* Ta-Ti-W-Ru compound TaTi4WRu6 (#44): r2SCAN volume of the conventional unit cell (Z = 2) 352.7 Å³, volume per atom 14.70 Å³
* wurtzite InSb (P63mc): PET-OMat-S (machine-learned potential) volume of the conventional unit cell (Z = 2) 146.1 Å³, volume per atom 36.52 Å³
* cesium neodymium sulfide CsNdS2 (#166): PBEsol volume of the conventional unit cell (hexagonal axes, Z = 3) 356.2 Å³
* scandium cobalt iridium boride ScCoIr2B2 (#66): PET-OMat-S (machine-learned potential) volume of the conventional unit cell (24 atoms) 293.6 Å³
* La4PTe3 (#221): PBEsol volume of the conventional unit cell 249.5 Å³, number of atoms in the cell 8, volume per atom 31.19 Å³
* Sn2SSe (R-3m): r2SCAN volume of the conventional unit cell (hexagonal axes) 310.1 Å³, number of formula units Z 3
* calcium cobalt silicide CaCo2Si2 (#139): LDA volume of the conventional unit cell 141.6 Å³, number of atoms in the cell 10
* barium zinc oxide BaZn2O3 (#71): r2SCAN+D3(BJ)-ATM volume of the conventional unit cell 158.0 Å³, number of formula units Z 2
* lead tin sulfide Pb3SnS4 (#166): HSE06 volume of the conventional unit cell (hexagonal axes, 24 atoms) 625.8 Å³
* barium platinum germanide BaPt2Ge2 (#139): r2SCAN volume of the conventional unit cell (Z = 2) 225.5 Å³
* yttrium scandium niobium germanide YScNb2Ge2 (#99): PET-MAD-S 1.6 (machine-learned potential) volume of the conventional unit cell 122.2 Å³, number of formula units Z 1
* zinc telluride (ZnTe) (#129): r2SCAN+rVV10 volume of the conventional unit cell 110.2 Å³, number of atoms in the cell 4
* GeC3Si12 (#6): GFN1-xTB (tight binding) volume of the conventional unit cell 289.0 Å³, number of formula units Z 1, volume per atom 18.06 Å³
* hafnium vanadium oxide HfV4O6 (#62): HSE06 volume of the conventional unit cell (44 atoms) 479.2 Å³
* Fe-Rh-Pd compound Fe2RhPd3 (#65): r2SCAN volume of the conventional unit cell (Z = 2) 169.0 Å³
* CoIr3Sb4Se4 (R3): HSE06 volume of the conventional unit cell (hexagonal axes, Z = 3) 696.1 Å³
* barium cyanate (BaC2O2N2) (#148): r2SCAN+rVV10 volume of the conventional unit cell (hexagonal axes) 866.2 Å³, number of atoms in the cell 63
* SrLu2O4 (Cmcm): r2SCAN volume of the conventional unit cell (Z = 4) 394.2 Å³, volume per atom 14.08 Å³
* barium bismuth sulfide BaBi2S4 (#63): r2SCAN volume of the conventional unit cell (28 atoms) 772.7 Å³
* TlP2 (P21/c): r2SCAN+rVV10 volume of the conventional unit cell (Z = 4) 304.1 Å³
* barium scandium telluride Ba3ScTe5 (#193): r2SCAN+rVV10 volume of the conventional unit cell 615.8 Å³, number of formula units Z 2, volume per atom 34.21 Å³
* CdIn2GeN4 (I-42m): HSE06+D3 volume of the conventional unit cell 221.9 Å³, number of formula units Z 2
* yttrium zinc molybdenum oxide YZn2MoO6 (#7): r2SCAN volume of the conventional unit cell 965.6 Å³, number of formula units Z 8
* Ti2AuN (P4/nmm): r2SCAN volume of the conventional unit cell 107.1 Å³, number of formula units Z 2, volume per atom 13.39 Å³